{"compound": "Ba4P2O", "space_group": "Cmce", "method": "PBEsol", "volume of the unit cell [Å³]": 856.6, "number of formula units Z": 4, "volume per atom [Å³]": 30.59}
{"compound": "MgSiSe3", "space_group": "R-3", "method": "PBEsol+SOC", "volume of the unit cell (hexagonal axes, Z = 6) [Å³]": 629.6}
{"compound": "ZrBaAs2O8", "space_group": "C2/m", "method": "HSE06", "volume of the unit cell [Å³]": 390.9, "number of formula units Z": 2, "volume per atom [Å³]": 16.29}
{"compound": "BeMn3Se4", "space_group": "R3m", "method": "r2SCAN", "remark": "not the ground state", "volume of the unit cell (hexagonal axes) [Å³]": 567.3, "number of formula units Z": 3}
{"compound": "Tl2PdHgCl6", "space_group": "C2/m", "method": "PBEsol", "volume of the unit cell (20 atoms) [Å³]": 554.5}
{"compound": "ZnPtHfLi", "space_group": "F-43m", "method": "r2SCAN", "volume of the unit cell [Å³]": 248.8, "number of atoms in the cell": 16}
{"compound": "GaCoHf", "space_group": "P-62m", "method": "optB88-vdW", "volume of the unit cell (9 atoms) [Å³]": 137.1}
{"compound": "SnTi2MgSrO8", "space_group": "Cm", "method": "HSE06", "volume of the unit cell [Å³]": 326.8, "number of formula units Z": 2, "volume per atom [Å³]": 12.57}
{"compound": "RhIrBaP2", "space_group": "I-4m2", "method": "MACE-MPA-0 (machine-learned potential)", "volume of the unit cell (Z = 2) [Å³]": 205.2}
{"compound": "WBeCa2O6", "space_group": "Fm-3m", "method": "r2SCAN", "volume of the unit cell (Z = 4) [Å³]": 419.2, "volume per atom [Å³]": 10.48}
{"compound": "Fe2O5PF", "space_group": "Cc", "method": "PBE", "volume of the unit cell [Å³]": 681.1, "number of formula units Z": 4}
{"compound": "hcp Ru", "space_group": "P63/mmc", "method": "rSCAN", "volume of the unit cell [Å³]": 26.97, "number of atoms in the cell": 2}
{"compound": "magnesium fluoride (MgF2)", "space_group": "Pbcn", "method": "r2SCAN", "volume of the unit cell (Z = 4) [Å³]": 128.4, "volume per atom [Å³]": 10.70}
{"compound": "NiSr2AsN", "space_group": "P4/mmm", "method": "r2SCAN", "volume of the unit cell (Z = 1) [Å³]": 105.1}
{"compound": "CrNaGe2O6 pyroxene", "method": "r²SCAN+U", "volume of the unit cell (40 atoms) [Å³]": 457.2}
{"compound": "NbBi2CaO8", "space_group": "Cmmm", "method": "r2SCAN", "volume of the unit cell (Z = 2) [Å³]": 332.4}
{"compound": "PtMg2", "space_group": "P4/nmm", "method": "r2SCAN", "volume of the unit cell [Å³]": 110.3, "number of atoms in the cell": 6, "volume per atom [Å³]": 18.39}
{"compound": "ZnMgSe2", "space_group": "P-4m2", "method": "r²SCAN+rVV10", "volume of the unit cell [Å³]": 96.80, "number of formula units Z": 1, "volume per atom [Å³]": 24.20}
{"compound": "senarmontite (antimony(III) oxide)", "method": "PBE", "volume of the unit cell (80 atoms) [Å³]": 1549}
{"compound": "Zn4PbS3Se2", "space_group": "I4mm", "method": "PET-OMAD-S (machine-learned potential)", "volume of the unit cell [Å³]": 401.1, "number of formula units Z": 2}
{"compound": "Rb4I3BrF4", "space_group": "Amm2", "method": "PBEsol", "volume of the unit cell (Z = 2) [Å³]": 691.9}
{"compound": "MnRbAs", "space_group": "P4/nmm", "method": "BEEF-vdW", "remark": "doubtful: this method may have relaxed the cell to another structure than the given one", "volume of the unit cell [Å³]": 198.5, "number of atoms in the cell": 6, "volume per atom [Å³]": 33.08}
{"compound": "SnAg2MgS4", "space_group": "I-4", "method": "r²SCAN+D3(BJ)", "volume of the unit cell (Z = 2) [Å³]": 375.9}
{"compound": "TaHfCuTe5", "space_group": "C2/m", "method": "r²SCAN+rVV10", "volume of the unit cell [Å³]": 918.4, "number of atoms in the cell": 32}
{"compound": "Cs3SbTe4", "space_group": "I-43m", "method": "r2SCAN", "volume of the unit cell (16 atoms) [Å³]": 788.2, "volume per atom [Å³]": 49.26}
{"compound": "Ni6Ge2Si", "space_group": "P-62m", "method": "PBE", "volume of the unit cell (Z = 1) [Å³]": 107.2}
{"compound": "orthorhombic Cu8GeS6", "method": "HSEsol", "volume of the unit cell (30 atoms) [Å³]": 478.2}
{"compound": "PdHf3O8", "space_group": "Pnc2", "method": "r2SCAN", "volume of the unit cell (24 atoms) [Å³]": 282.7}
{"compound": "defect chalcopyrite cadmium gallium telluride", "space_group": "I-4", "method": "r2SCAN", "volume of the unit cell [Å³]": 460.0, "number of atoms in the cell": 14}
{"compound": "lithium nickel vanadate (LiNiVO4)", "space_group": "Imma", "method": "PBE+U", "volume of the unit cell [Å³]": 287.3, "number of atoms in the cell": 28}
{"compound": "Cr5NbC6", "space_group": "Pmmm", "method": "PBEsol", "volume of the unit cell [Å³]": 105.3, "number of formula units Z": 1}
{"compound": "Al5Pd6Mn", "space_group": "Cmmm", "method": "r2SCAN", "volume of the unit cell [Å³]": 344.2, "number of formula units Z": 2, "volume per atom [Å³]": 14.34}